DFT results

a learned potential, harmonic, on a structure that the potential relaxed and DFT didn't gives TiCu5 (P-62m) (element: Ti) an upper edge divided by lower edge of the lowest-frequency gap in the phonon spectrum computed with a machine-learning force field (1 without a gap) of 1.08, a zero-point energy from a machine-learned potential of 32.0 meV per atom, a vibrational entropy at 298 K from a machine-learning potential of 191.4 J/(mol K), a Ti-projected average phonon frequency ⟨ω⟩ (ML potential) of 226 1/cm and a one-dimensional root-mean-square displacement of titanium at 298 K (MLIP) of 0.076 angstrom.

PBEsol predicts that GaAl4P5 (I-4m2) has a lowest optical phonon frequency at Γ (imaginary shown as negative) of 85.46 1/cm, an orientationally averaged electronic relative permittivity ε_r,∞ of 8.771, a mean coefficient of linear thermal expansion at T = 300 K of 2.688 10⁻⁶/K, a Gruneisen gamma at 300 K of 0.410, a C_p at 300 K of 208.9 J/(mol K) and an entropy (298.15 K) of 230.1 J/(mol K).

PET-OMAD-S (machine-learned potential) predicts that Pb2CdSe3 (P-3m1) has a lowest optical phonon frequency at Γ (imaginary shown as negative) of 47.22 1/cm, a mean coefficient of linear thermal expansion at T = 300 K of 20.52 10⁻⁶/K, a basal-plane linear expansion coefficient α_⊥ at 300 K of 3.569 10⁻⁶/K, a linear thermal expansion coefficient parallel to the c axis at 300 K of 54.41 10⁻⁶/K, a Gruneisen gamma at 300 K of 2.139 and a C_p at 300 K of 153.06 J/(mol K).

r²SCAN gives Bi2CuIrO8 (Cmmm) an energy above the convex hull of 90 meV per atom, an E_coh of 4.04 eV per atom, a D(E_F) of 0.18 per eV per atom, an unenhanced Sommerfeld coefficient γ of 5.2 mJ/(mol K²), a density of 8.94 g/cc and a formation enthalpy with spin-orbit coupling of -0.777 eV per atom.

PBEsol+DMFT predicts that ScMoO2 (R-3m) has a Sommerfeld parameter γ of 6.048 mJ/(mol K²).

r²SCAN predicts that MgPt7In2P2 (I4/mmm) has an energy above the convex hull of 73 meV per atom, an E_coh of 5.01 eV per atom, a D(E_F) of 0.36 per eV per atom, an unenhanced Sommerfeld coefficient γ of 10.2 mJ/(mol K²), a density of 12.71 g/cc and a formation enthalpy with spin-orbit coupling of -0.560 eV per atom.

PBEsol+DMFT gives Pd2Ni2AsP (P4mm) a Sommerfeld parameter γ of 9.018 mJ/(mol K²).

r²SCAN gives hafnium indium carbide MAX phase (Hf2InC) an energy above the convex hull of 0.0 meV per atom, an E_coh of 6.50 eV per atom, a D(E_F) of 0.23 per eV per atom, an unenhanced Sommerfeld coefficient γ of 2.20 mJ/(mol K²), a density of 11.42 g/cc and a formation enthalpy with spin-orbit coupling of -0.823 eV per atom. Experimentally, Hf2InC (P63/mmc) has a Sommerfeld coefficient of 3.4 mJ/(mol K²) (211 MAX phase, low-temperature heat capacity) and a density of 11.57 g/cm³ (theoretical density from lattice parameters).

r²SCAN gives Y2Ga2Al3 (C2/m) an energy above the convex hull of 60 meV per atom, an E_coh of 4.07 eV per atom, a D(E_F) of 0.40 per eV per atom, an unenhanced Sommerfeld coefficient γ of 6.58 mJ/(mol K²) and a density of 4.73 g/cc.

PBEsol+DMFT predicts that TiCoGe (P-62m) (-2.4% uniaxial strain parallel to [11-20]) has a Sommerfeld parameter γ of 8.073 mJ/(mol K²).

r²SCAN gives Cu3Sn with 3/30 of the Cu sublattice occupied by Ni and 2/10 of the Sn sublattice by Zn a relative volume of formation of -8.87 %, a heat of formation of -0.0271 eV/atom and a ΔE vs. competing phases of 0.037 eV/atom.

PBEsol+DMFT gives HfZrNiCo (F-43m) a Sommerfeld parameter γ of 11.708 mJ/(mol K²).

r2SCAN+rVV10 gives CaZnBi (C2/m) an energy above the convex hull of 90 meV per atom, an E_coh of 2.73 eV per atom, a D(E_F) of 0.03 per eV per atom, an unenhanced Sommerfeld coefficient γ of 0.18 mJ/(mol K²), a density of 6.31 g/cc and a formation enthalpy with spin-orbit coupling of -0.563 eV per atom.

r²SCAN gives YTeO4F (C2/m) an isochoric molar heat capacity at 50 K of 32.2 J/(mol K), an isochoric molar heat capacity at 100 K of 72.8 J/(mol K), an isochoric molar heat capacity at 200 K of 115.5 J/(mol K), an isochoric molar heat capacity at 298 K of 136.5 J/(mol K), an isochoric molar heat capacity at 600 K of 161.7 J/(mol K) and an isochoric molar heat capacity at 1000 K of 169.4 J/(mol K).

r²SCAN gives lanthanum oxytelluride (La2O2Te) (I4/mmm) an entropy (298.15 K) of 156.15 J/(mol K).

r²SCAN gives LaTaSn (P4/nmm) an energy above the convex hull of 224 meV per atom, an E_coh of 5.44 eV per atom, a D(E_F) of 0.39 per eV per atom, an unenhanced Sommerfeld coefficient γ of 2.79 mJ/(mol K²), a density of 9.16 g/cc and a formation enthalpy with spin-orbit coupling of -0.396 eV per atom.

PBEsol+DMFT predicts that Rb2PdAuF6 (Fm-3m) has a Sommerfeld parameter γ of 30.07 mJ/(mol K²).

r²SCAN predicts that NaYPu2S4 (P2/m) has an energy above the convex hull of 46 meV per atom, an E_coh of 5.06 eV per atom, a D(E_F) of 0.33 per eV per atom, an unenhanced Sommerfeld coefficient γ of 6.24 mJ/(mol K²), a density of 6.76 g/cc and a formation enthalpy with spin-orbit coupling of -2.086 eV per atom.

r²SCAN predicts that BaTaS3 (Pm-3m) has an energy above the convex hull of 77 meV per atom, an E_coh of 5.46 eV per atom, a D(E_F) of 0.25 per eV per atom, an unenhanced Sommerfeld coefficient γ of 2.95 mJ/(mol K²), a density of 6.00 g/cc and a formation enthalpy with spin-orbit coupling of -1.691 eV per atom. Experiment gives BaTaS3 (hexagonal, BaVS3 type, P63/mmc) a density of 5.8 g/cm³.

r2SCAN, harmonic, at constant volume gives Dy2O3 (Pbcn) a r²SCAN-calculated harmonic lattice heat capacity C_v at 298 K of 102.5 J/(mol K). Experimentally, Dy2O3 (Ia-3) has a heat capacity of 116.3 J/(mol K) (298 K).

r²SCAN predicts that antiperovskite Mg3BiN has an isochoric molar heat capacity at 50 K of 23.5 J/(mol K), an isochoric molar heat capacity at 100 K of 58.0 J/(mol K), an isochoric molar heat capacity at 200 K of 95.5 J/(mol K), an isochoric molar heat capacity at 298 K of 109.5 J/(mol K), an isochoric molar heat capacity at 600 K of 120.5 J/(mol K) and an isochoric molar heat capacity at 1000 K of 123.0 J/(mol K).

PBEsol+DMFT gives RhTeS2 (C2/m) (biaxial ε_∥ = +2.4%, (001) plane) a Sommerfeld parameter γ of 3.228 mJ/(mol K²).

PBEsol+DMFT gives the (10-10) facet of TaIrCo (P63/mmc) (slab thickness = 3.7 Å) a Sommerfeld parameter γ of 8.289 mJ/(mol K²).

PBEsol+DMFT predicts that MgTi2Pt4Zn (R-3m) has a Sommerfeld parameter γ of 15.296 mJ/(mol K²).